First-principles data

crystal  symmetry  case  theory  remark  result
CsTlSe₂H₂  I4/m  -  r2SCAN+rVV10  -  density of states effective mass for electrons 0.29 m0; effective DOS Nc (T = 300 K) 3.8e+18 cm^-3; spacing of the two lowest CBs 1.00 eV; effective mass of holes 1.3 m0; density of states effective mass of holes 1.5 m0; hole effective density of states (Nv) at 300 K 4.5e+19 cm^-3
LiBi  P4/mmm  -  DFT-r2SCAN  -  reflectivity at 450 nm 69 %; reflectivity at 550 nm 66 %; reflectivity at 633 nm 83 %; reflectivity at 650 nm 86 %
AgK₂Rb₃Sb₂  R-3m  -  DFT-PBEsol  -  atomic volume 38.1 Å³ per atom
SnAu₉  C2/m  -  DFT-r2SCAN  -  interband part of Im ε(ω) at a photon energy of 0.5 eV 125; interband part of Im ε(ω) at a photon energy of 0.75 eV 48; interband part of Im ε(ω) at a photon energy of 1 eV 31; interband part of Im ε(ω) at a photon energy of 1.25 eV 23; interband part of Im ε(ω) at a photon energy of 1.5 eV 15; interband part of Im ε(ω) at a photon energy of 2 eV 7.2
AuAg₃  Pmmm  -  DFT-r2SCAN  -  calculated VBM–CBM gap 0.00 eV
BiNi₂Mg  R3m  -  r2SCAN+rVV10  -  ΔEf 0.02 eV atom⁻¹
NbS₂F₂  P-1  -  r2SCAN+rVV10  -  distance to the convex hull 14 meV/atom; cohesive energy Ec 5.01 eV atom⁻¹; density 3.91 g/cm3
Cs₄Te₃SeS₂  Pm  -  r2SCAN, static, by perturbation theory  -  maximum static SHG coefficient for parallel polarizations 174.14 pm/V; powder average of the second-order non-linear coefficient d at zero frequency 78.15 pm/V
Co₂MoMn  P4/mmm  -  MACE-MPA-0 (machine-learned potential)  -  atomic volume 11.8 Å³ per atom
AlIn₃Sb₄  I-42m  (001) facet, top layer a half layer of In, then 2 Sb, from the bulk band edges  r2SCAN+rVV10  -  VBM depth below vacuum 4.57 eV
Zn₂CaP₂  P-3m1  -  r2SCAN+rVV10  -  net magnetization 0.00 Bohr magnetons per atom
AgCsBr₂  P4/nmm  -  DFT-PBEsol  -  min. optical phonon freq. at Γ (imag. as negative) 23.51 cm^-1; relative permittivity εr (electronic contribution, averaged over directions) 3.751; long-wavelength index of refraction (isotropic average) 1.937; refractive index difference ne − no -0.078
GaRuY₂  P4/mmm  -  DFT-r2SCAN  -  position of the reflectivity dip 500 nm; reflectance at the local minimum of the reflection spectrum 46 %
Pnma Sb2S3(101) on Cc Cu2GeS3(010)  -  -  r2SCAN+rVV10  -  interfacial work of separation 0.318 J m⁻²; shortest distance across the interface 2.32 angstrom; interfacial dipole energy -0.602 eV
NdAgPb  P63mc  (10-10) surface, ending in AgPb over 2 Nd  DFT-r2SCAN  -  surface energy per unit area 1.18 J m⁻²
monoclinic As₂Se₃  P2₁/c  nickel interstitial (Niᵢ), optimal growth conditions for forming the defect  r2SCAN+rVV10 with HSE06 band edges  further charges may be stable  defect formation energy with EF halfway between the VBM and CBM 0.99 eV
V₂CrLiO₇  C2  -  r2SCAN+U  -  average spin moment ms per Cr site including the moments it induces 3 Bohr magnetons
ScCuAs₂O₇  C2  free carriers (electrons)  r2SCAN+SOC  The undoped crystal's own electrons and holes change the coefficient by 10 μV/K or more up to 10¹⁸ per cm³ at 600 K and up to 10¹⁹ at 900 K, and the second set's often at heavier doping and lower temperature too. Those values hang on the gap, and on giving electrons and holes the same relaxation time. r2SCAN usually makes a gap too narrow. HSE06 gives these bands a gap of 2.11 eV  thermopower S with 1e+18 carriers/cm³ at 600 K -418 μV K⁻¹; thermopower S with 1e+19 carriers/cm³ at 600 K -292 μV K⁻¹; thermopower S with 1e+20 carriers/cm³ at 600 K -121 μV K⁻¹
AlBP₂  R3m  -  DFT-PBEsol  -  min. optical phonon freq. at Γ (imag. as negative) 129.8 cm^-1; relative permittivity εr (electronic contribution, averaged over directions) 9.943; long-wavelength index of refraction (isotropic average) 3.153
film of Ibam SiSe₂(100) on P4₂/m La₂Pd₂O₅(110)  -  -  r2SCAN+rVV10 with HSE06 band edges  -  valence band offset of SiSe₂ with respect to La₂Pd₂O₅ -1.75 eV; conduction band offset of SiSe₂ with respect to La₂Pd₂O₅ -1.96 eV
AuSr₂O₃  Immm  -  DFT-r2SCAN  -  elastic stiffness constant C11 129 GPa; elastic stiffness constant C12 22.4 GPa; elastic stiffness constant C13 50.8 GPa; elastic stiffness constant C22 217 GPa; elastic stiffness constant C23 95.5 GPa; elastic stiffness constant C33 263 GPa
HfAc₂Tl₂S₆  C2/m  -  r2SCAN+rVV10  -  nearest-neighbour bond length d(Hf–S) 2.58 angstrom; nearest-neighbour bond length d(Ac–S) 2.95 angstrom; nearest-neighbour bond length d(Tl–S) 3.11 angstrom
Sn4Se3S2  C2/m  -  r2SCAN+rVV10  -  average Bader charge of Sn 1.09 e; average Bader charge of Se -0.82 e; average Bader charge of S -0.95 e
Fd-3m HfW2(100) on P6/mmm YSi2(10-11)  -  -  r2SCAN+rVV10  -  interfacial work of separation 4.35 J m⁻²; shortest distance across the interface 2.49 angstrom; ΔΦ (HfW₂ relative to YSi₂) 0.0359 eV
Sn₂IrCoLa  P4/nmm  recoil-free γ-ray resonance absorption by iridium-193  DFT-r2SCAN  -  Ir isomer shift δ (vs. Ir metal) -0.70 mm/s
Ti₂HfO₆  C2/m  free carriers (electrons)  HSE06+SOC  -  maximum PF/τ at 300 K with a Seebeck coefficient of at least 100 μV/K in magnitude 9.5 ×10¹⁰ W/(m K² s)
InZnAu₂Mg  P3m1  -  DFT-r2SCAN  -  min. optical phonon freq. at Γ (imag. as negative) 58.70 cm^-1
Pnma GeSe(100)/P2₁/m TiS₃(001)  -  -  r2SCAN+rVV10  -  interfacial work of separation 0.35 J m⁻²; shortest distance across the interface 3.30 angstrom; interfacial dipole energy -0.32 eV
Zn4MnSe4S  Imm2  -  DFT-r2SCAN  without LO-TO splitting  highest-frequency Γ mode without LO–TO splitting 300 cm^-1
a-O₆₃.₆₄La₁₈.₁₈Hf₁₈.₁₈  -  copper interstitial (Cuᵢ), mean value for the sites sampled  DFT-HSE06  this method failed its lab check; a learned potential made the glass  (0/-) defect level above the top of the valence band 3.76 eV; (0/-) defect level below the bottom of the conduction band 1.57 eV; (+/-) defect level above the top of the valence band 4.21 eV; (+/-) defect level below the bottom of the conduction band 1.12 eV
InTmBa₂Se₅  Cmc2₁  -  DFT-HSE06  4f levels left out  calculated VBM–CBM gap 2.08 eV
CaIrGaSn  Cmc21  -  DFT-r2SCAN  -  lightness (L*) 74; CIELAB red-green coordinate a* 6; CIELAB b* 5; C* 8